Calculated properties

Al₂Ta₃C (P4₁32, no. 213), single sulfur impurity atom; r2SCAN meta-GGA (remark: it replaces C; with a chemical potential of -1.62 eV for the replaced atom); heat of solution from its element -0.82 eV